Calculated properties

AuSiP (space group R3m) was studied in r²SCAN, where its phonon entropy S_ph(50 K) equals 18.6 J/(mol K), its phonon entropy S_ph(100 K) equals 38.1 J/(mol K), its phonon entropy S_ph(200 K) equals 68.7 J/(mol K), its phonon entropy S_ph(298 K) equals 92.4 J/(mol K), its phonon entropy S_ph(600 K) equals 139.8 J/(mol K) and its phonon entropy S_ph(1000 K) equals 177.0 J/(mol K).
CaSr₂O₃ (space group P-3m1) was studied in r²SCAN, where its phonon entropy S_ph(50 K) equals 7.8 J/(mol K), its phonon entropy S_ph(100 K) equals 36.6 J/(mol K), its phonon entropy S_ph(200 K) equals 100.2 J/(mol K), its phonon entropy S_ph(298 K) equals 150.0 J/(mol K), its phonon entropy S_ph(600 K) equals 247.8 J/(mol K) and its phonon entropy S_ph(1000 K) equals 322.2 J/(mol K).
HoPtSb (space group F-43m) was studied in r²SCAN, where its phonon entropy S_ph(50 K) equals 16.5 J/(mol K), its phonon entropy S_ph(100 K) equals 48.9 J/(mol K), its phonon entropy S_ph(200 K) equals 94.5 J/(mol K), its phonon entropy S_ph(298 K) equals 123.0 J/(mol K), its phonon entropy S_ph(600 K) equals 174.6 J/(mol K) and its phonon entropy S_ph(1000 K) equals 212.7 J/(mol K).
Within r²SCAN, fergusonite lutetium niobate (LuNbO4) (space group C2/c) is found to have a phonon entropy S_ph(50 K) of 7.8 J/(mol K), a phonon entropy S_ph(100 K) of 30.6 J/(mol K), a phonon entropy S_ph(200 K) of 78.6 J/(mol K), a phonon entropy S_ph(298 K) of 119.4 J/(mol K), a phonon entropy S_ph(600 K) of 208.2 J/(mol K) and a phonon entropy S_ph(1000 K) of 280.8 J/(mol K).
Within r²SCAN, Ag₂BaO₄ (space group I4₁/a) is found to have a phonon entropy S_ph(50 K) of 16.1 J/(mol K), a phonon entropy S_ph(100 K) of 51.8 J/(mol K), a phonon entropy S_ph(200 K) of 116.2 J/(mol K), a phonon entropy S_ph(298 K) of 168.0 J/(mol K), a phonon entropy S_ph(600 K) of 276.5 J/(mol K) and a phonon entropy S_ph(1000 K) of 362.6 J/(mol K).
Within r²SCAN+U, LaCoO3 (space group R-3c) is found to have a phonon entropy S_ph(50 K) of 6.5 J/(mol K), a phonon entropy S_ph(100 K) of 25.0 J/(mol K), a phonon entropy S_ph(200 K) of 67.5 J/(mol K), a phonon entropy S_ph(298 K) of 103.5 J/(mol K), a phonon entropy S_ph(600 K) of 180.5 J/(mol K) and a phonon entropy S_ph(1000 K) of 241.5 J/(mol K).
Within r²SCAN, V₂Ca₂SrO₈ (space group R-3) is found to have a phonon entropy S_ph(50 K) of 23 J/(mol K), a phonon entropy S_ph(100 K) of 77 J/(mol K), a phonon entropy S_ph(200 K) of 188 J/(mol K), a phonon entropy S_ph(298 K) of 278 J/(mol K), a phonon entropy S_ph(600 K) of 469 J/(mol K) and a phonon entropy S_ph(1000 K) of 627 J/(mol K).
PdZnSrF₆ (space group P312) was studied in r²SCAN, where its phonon entropy S_ph(50 K) equals 26.1 J/(mol K), its phonon entropy S_ph(100 K) equals 80.1 J/(mol K), its phonon entropy S_ph(200 K) equals 179.1 J/(mol K), its phonon entropy S_ph(298 K) equals 254.7 J/(mol K), its phonon entropy S_ph(600 K) equals 401.4 J/(mol K) and its phonon entropy S_ph(1000 K) equals 513.9 J/(mol K).